According to r²SCAN, Pd4Pu3 (space group R-3, rhombohedral) has a bare plasma frequency ω_pl of 2.17 eV, an rms electron group velocity at E_F of 2.28 ×10⁵ m/s, a product of resistivity and mean free path of 30.6 ×10⁻¹⁶ Ω m², a minimum plasma frequency of 1.87 eV, a maximum plasma frequency of 2.68 eV and a ρ × λ (best axis) of 22.7 ×10⁻¹⁶ Ω m².

According to r²SCAN, Ti4MgS8 (space group C2/m, monoclinic) has a bare plasma frequency ω_pl of 2.76 eV, an rms electron group velocity at E_F of 3.45 ×10⁵ m/s, a product of resistivity and mean free path of 23.2 ×10⁻¹⁶ Ω m², a minimum plasma frequency of 0.87 eV, a maximum plasma frequency of 3.40 eV and a ρ × λ (best axis) of 15.3 ×10⁻¹⁶ Ω m².

According to r²SCAN, UIr (space group Cmcm) has a bare plasma frequency ω_pl of 3.15 eV, an rms electron group velocity at E_F of 2.35 ×10⁵ m/s, a product of resistivity and mean free path of 13.6 ×10⁻¹⁶ Ω m², a minimum plasma frequency of 2.35 eV, a maximum plasma frequency of 3.71 eV and a ρ × λ (best axis) of 9.50 ×10⁻¹⁶ Ω m².

According to r²SCAN, Sn2Ir3La (space group P6/mmm, hexagonal) has a bare plasma frequency ω_pl of 4.07 eV, an rms electron group velocity at E_F of 5.52 ×10⁵ m/s, a product of resistivity and mean free path of 19.3 ×10⁻¹⁶ Ω m², a minimum plasma frequency of 2.36 eV, a maximum plasma frequency of 6.21 eV and a ρ × λ (best axis) of 9.06 ×10⁻¹⁶ Ω m².

According to r²SCAN, Ga6Ca (space group P4/mmm, tetragonal) has a bare plasma frequency ω_pl of 5.36 eV, an rms electron group velocity at E_F of 9.23 ×10⁵ m/s, a product of resistivity and mean free path of 16.5 ×10⁻¹⁶ Ω m², a minimum plasma frequency of 3.03 eV, a maximum plasma frequency of 6.21 eV and a ρ × λ (best axis) of 12.6 ×10⁻¹⁶ Ω m².

According to r²SCAN, Cu4Ni (space group R-3m, rhombohedral) has a bare plasma frequency ω_pl of 7.20 eV, an rms electron group velocity at E_F of 7.46 ×10⁵ m/s, a product of resistivity and mean free path of 7.48 ×10⁻¹⁶ Ω m², a minimum plasma frequency of 6.54 eV, a maximum plasma frequency of 7.50 eV and a ρ × λ (best axis) of 6.75 ×10⁻¹⁶ Ω m².

At the r²SCAN level, Sn2Pt3Pd3 (space group Pmmm, orthorhombic) shows a bare plasma frequency ω_pl of 2.10 eV, an rms electron group velocity at E_F of 3.45 ×10⁵ m/s, a product of resistivity and mean free path of 42.0 ×10⁻¹⁶ Ω m², a minimum plasma frequency of 1.86 eV, a maximum plasma frequency of 2.29 eV and a ρ × λ (best axis) of 33.2 ×10⁻¹⁶ Ω m².

According to r²SCAN, Cu4Y3Ge4 (space group Immm, orthorhombic) has a bare plasma frequency ω_pl of 3.17 eV, an rms electron group velocity at E_F of 5.96 ×10⁵ m/s, a product of resistivity and mean free path of 30.9 ×10⁻¹⁶ Ω m², a minimum plasma frequency of 2.52 eV, a maximum plasma frequency of 3.91 eV and a ρ × λ (best axis) of 22.0 ×10⁻¹⁶ Ω m².

According to r²SCAN, ZnAuZr2 (space group P4/mmm, tetragonal) has a bare plasma frequency ω_pl of 4.96 eV, an rms electron group velocity at E_F of 4.53 ×10⁵ m/s, a product of resistivity and mean free path of 10.1 ×10⁻¹⁶ Ω m², a minimum plasma frequency of 4.55 eV, a maximum plasma frequency of 5.16 eV and a ρ × λ (best axis) of 9.19 ×10⁻¹⁶ Ω m².

At the r²SCAN level, Al3PdNb12 (space group Pmmm, orthorhombic) shows a bare plasma frequency ω_pl of 2.83 eV, an rms electron group velocity at E_F of 2.08 ×10⁵ m/s, a product of resistivity and mean free path of 14.0 ×10⁻¹⁶ Ω m², a minimum plasma frequency of 2.41 eV, a maximum plasma frequency of 3.05 eV and a ρ × λ (best axis) of 12.4 ×10⁻¹⁶ Ω m².

At the r²SCAN level, GaMn5S8 (space group F-43m, cubic) shows a bare plasma frequency ω_pl of 1.82 eV, an rms electron group velocity at E_F of 2.47 ×10⁵ m/s, a product of resistivity and mean free path of 38.1 ×10⁻¹⁶ Ω m² and a spin polarization of the current of 99 %.

At the r²SCAN level, V2CP MAX phase (space group P63/mmc) shows a bare plasma frequency ω_pl of 4.07 eV, an rms electron group velocity at E_F of 4.16 ×10⁵ m/s, a product of resistivity and mean free path of 12.8 ×10⁻¹⁶ Ω m², a minimum plasma frequency of 3.83 eV, a maximum plasma frequency of 4.50 eV and a ρ × λ (best axis) of 11.4 ×10⁻¹⁶ Ω m².